{"formula": "CaGe3", "sg": "No. 139", "xc": "DFT-r2SCAN", "average QTAIM atomic volume of Ca [Å^3]": 14.1, "average QTAIM atomic volume of Ge [Å^3]": 23.0}